[the study of doping limits (r2SCAN+rVV10, against HSE06's band edges)] ordered Cd0.75Zn0.25Te in I-42m: p-type Fermi level limit above Ev = -0.34 eV, n-type doping limit below the conduction band minimum = -0.09 eV